Computed values

Task: estimate the HSE06 (on a learned potential's structures, which DFT didn't relax again where its forces were small, with any size correction from that potential's own relaxations, and in HSE06's lattice) result for β-BiFeO3 [Pnma, #62] (remark: here with no correction for the supercell's size).
Answer: migration barrier for O by vacancies along the easiest path, by HSE06 0.40 eV